First-principles data

gallium phosphide (space group P-6m2, hexagonal) was studied in MS-B86bl, where its volume of the unit cell equals 34.72 Å³, its number of atoms in the cell equals 2 and its volume per atom equals 17.36 Å³. Within r2SCAN+rVV10, BaCaAs2O7 (space group C2, monoclinic) is found to have a cell volume of 347.4 Å³ and a number of atoms in the cell of 22. Sc2PdCu (space group P4/mmm) was studied in r²SCAN, where its volume of the unit cell (4 atoms) equals 69.64 Å³. Within B3LYP, wurtzite-derived beryllium silicon nitride is found to have a unit cell volume (Z = 4) of 134.7 Å³. TaIr4Sn (space group I4/mmm, tetragonal) was studied in r²SCAN, where its unit cell volume equals 422.2 Å³ and its number of formula units Z equals 4. Within HSE, Tb2CTe (space group P63/mmc, hexagonal) is found to have a unit cell volume of 180.4 Å³ and a number of atoms in the cell of 8. Within GGA-PBE, rhombohedral trinickel diselenide (space group R32, rhombohedral) is found to have a cell volume (hexagonal axes, Z = 3) of 228.9 Å³. Within LDA, TiNb (space group Pm-3m, cubic) is found to have a unit cell volume (Z = 1) of 32.78 Å³ and a volume per atom of 16.39 Å³. anatase HfO2 (space group I41/amd) was studied in SevenNet-0 (machine-learned potential), where its conventional cell volume equals 170.8 Å³ and its number of atoms in the cell equals 12. Within r2SCAN+rVV10, Sc5Te (space group P4/mmm, tetragonal) is found to have a unit cell volume of 142.9 Å³, a number of formula units Z of 1 and a volume per atom of 23.81 Å³. Within GGA-PBE, Rb2K4MnBi5 (space group Pmmn, orthorhombic) is found to have a unit-cell volume (Z = 2) of 1063 Å³. Within PBE+D3(BJ), monoclinic indium monoselenide is found to have a volume of the conventional unit cell (Z = 4) of 207.3 Å³. Rb6OBr4 (space group R-3c, rhombohedral) was studied in PET-MAD-S 1.6 (machine-learned potential), where its conventional cell volume (hexagonal axes) equals 2465 Å³ and its number of atoms in the cell equals 66. Within r²SCAN, ZrTiV4Si12 (space group P2, monoclinic) is found to have a volume of the conventional unit cell of 242.0 Å³ and a number of formula units Z of 1. Within GGA-PBEsol, CdBe4S5 (space group R3m, rhombohedral) is found to have a volume of the conventional unit cell (hexagonal axes) of 480.4 Å³ and a number of atoms in the cell of 30. LiGeSiN3 (space group Cc, monoclinic) was studied in r²SCAN, where its unit cell volume equals 248.9 Å³ and its number of formula units Z equals 4. SrVF5 (space group P21/c, monoclinic) was studied in r2SCAN+U, where its cell volume (Z = 8) equals 750.4 Å³ and its volume per atom equals 13.40 Å³. InAlPAs (space group Pm, monoclinic) was studied in LDA, where its conventional cell volume equals 190.7 Å³ and its number of formula units Z equals 2. InNbC2 (space group P63mc) was studied in PET-OMAD-S (machine-learned potential), where its conventional cell volume (8 atoms) equals 120.7 Å³. Within r2SCAN+rVV10, TlSe-type thallium indium ditelluride is found to have a conventional cell volume of 524.6 Å³, a number of atoms in the cell of 16 and a volume per atom of 32.79 Å³. Within GGA-PBEsol, TbScGe (space group I4/mmm, tetragonal) is found to have a unit cell volume of 270.5 Å³, a number of formula units Z of 4 and a volume per atom of 22.54 Å³. Within GGA-PBEsol, Ti5Ru (space group P4/mmm, tetragonal) is found to have a volume of the unit cell (Z = 1) of 94.84 Å³. Within r2SCAN+rVV10, Na2C6O6S2Cl4·2H2O (space group P21/c, monoclinic) is found to have a unit-cell volume of 674.4 Å³ and a number of formula units Z of 2. Be2(BO3)F (space group Pbca, orthorhombic) was studied in r²SCAN, where its cell volume V (Z = 8) equals 520.2 Å³.